Calculated properties

Within DFT (PBE), chalcopyrite zinc tin diarsenide [I-42d, tetragonal] is found to have a cell volume (16 atoms) of 420.5 Å³.
Within SevenNet-0 (machine-learned potential), KGaOS [Pmm2] is found to have a volume of the unit cell of 84.86 Å³ and a number of formula units Z of 1.
Within DFT (PBEsol), Mg2TeSe [P4/mmm, tetragonal] is found to have a unit cell volume (4 atoms) of 92.50 Å³.
Mg4Pt2PdAu [R-3m, rhombohedral] was studied in hybrid DFT (HSE06), where its cell volume (hexagonal axes, 24 atoms) equals 387.0 Å³.
Within PET-MAD-S 1.6 (machine-learned potential), NaGeBiTe3 [Cm, monoclinic] is found to have a conventional cell volume (Z = 2) of 373.1 Å³ and a volume per atom of 31.09 Å³.
TiRh2 [Cmmm] was studied in DFT (LDA), where its cell volume (Z = 4) equals 164.3 Å³.
Within DFT (r2SCAN), Mg4Hg3O7 [R-3m, rhombohedral] is found to have a volume of the unit cell (hexagonal axes, Z = 3) of 477.9 Å³.
Pd5S [P-1, triclinic] was studied in PET-OMat-S (machine-learned potential), where its unit cell volume equals 90.86 Å³ and its number of atoms in the cell equals 6.
Within PBE+D4, In2CTe [R3m] is found to have a unit-cell volume (hexagonal axes) of 299.0 Å³, a number of formula units Z of 3 and a volume per atom of 24.92 Å³.
Pt2PdNiSi4 [Pm, monoclinic] was studied in DFT (PBE), where its cell volume (8 atoms) equals 116.3 Å³ and its volume per atom equals 14.54 Å³.
Within revPBE, fcc elemental iron (remark: not the ground state) is found to have a unit cell volume (4 atoms) of 43.92 Å³.
Hg6SSe5 [R3] was studied in r2SCAN+D3(BJ), where its unit cell volume (hexagonal axes, 36 atoms) equals 1025 Å³.
Gd2Mo2C2N [C2/m, monoclinic] was studied in DFT (r2SCAN), where its unit-cell volume (Z = 2) equals 206.5 Å³.
Within DFT (PBE), TaNb5W6 [Cm, monoclinic] is found to have a unit cell volume of 407.3 Å³ and a number of atoms in the cell of 24.
Within DFT (r2SCAN), MgTaVO6 [P42nm, tetragonal] is found to have a unit cell volume (Z = 2) of 191.3 Å³.
W2Rh [Fd-3m, cubic] was studied in hybrid DFT (HSE06), where its cell volume V equals 382.7 Å³, its number of atoms in the cell equals 24 and its volume per atom equals 15.94 Å³.
Within DFT (r2SCAN), MgAg2HfTe4 [I-42m] is found to have a unit cell volume (Z = 2) of 535.8 Å³.
AgCrO2 [Cmcm] was studied in DFT (r2SCAN), where its cell volume (16 atoms) equals 190.3 Å³.
Within DFT (PBEsol), LuCoSi [P4/nmm, tetragonal] is found to have a volume of the conventional unit cell (6 atoms) of 95.03 Å³.
Within DFT (r2SCAN), ZrGe4SiN8 [R3m, rhombohedral] is found to have a conventional cell volume (hexagonal axes) of 435.3 Å³ and a number of atoms in the cell of 42.
Within DFT (r2SCAN), CaNiRhP2 [I4/mmm, tetragonal] is found to have a cell volume of 300.6 Å³ and a number of atoms in the cell of 20.
Hf4PtCu [P2/m, monoclinic] was studied in DFT (PBEsol), where its unit cell volume (6 atoms) equals 110.8 Å³ and its volume per atom equals 18.47 Å³.
Within DFT (r2SCAN), BaCuInP2 [C2/m, monoclinic] is found to have a conventional cell volume (20 atoms) of 488.6 Å³.
Within PET-OMat-S (machine-learned potential), defect chalcopyrite manganese gallium sulfide is found to have a unit cell volume (Z = 2) of 312.0 Å³ and a volume per atom of 22.28 Å³.
TiPdAgGa [F-43m, cubic] was studied in DFT (PBE), where its volume of the conventional unit cell (16 atoms) equals 257.1 Å³.
GaAlN2 [R-3m, rhombohedral] was studied in rev-vdW-DF2, where its cell volume V (hexagonal axes) equals 109.3 Å³, its number of formula units Z equals 3 and its volume per atom equals 9.107 Å³.
Within DFT (PBEsol), LaLuTa2O8 [C2, monoclinic] is found to have a cell volume V (24 atoms) of 302.6 Å³ and a volume per atom of 12.61 Å³.
CsRb(SCN)2 [Pmm2, orthorhombic] was studied in DFT (PBEsol), where its conventional cell volume equals 207.4 Å³, its number of atoms in the cell equals 8 and its volume per atom equals 25.93 Å³.
Within DFT (r2SCAN), TiWB2 [Amm2, orthorhombic] is found to have a unit cell volume of 81.92 Å³, a number of formula units Z of 2 and a volume per atom of 10.24 Å³.
CaVB4 [P6/mmm] was studied in r2SCAN+rVV10, where its unit-cell volume equals 57.56 Å³, its number of atoms in the cell equals 6 and its volume per atom equals 9.593 Å³.
Within DFT (r2SCAN), HfRuGe [P-62m, hexagonal] is found to have a unit-cell volume of 145.7 Å³, a number of atoms in the cell of 9 and a volume per atom of 16.19 Å³.
Within DFT (r2SCAN), KBe2F5 [C2, monoclinic] is found to have a unit-cell volume (16 atoms) of 205.4 Å³.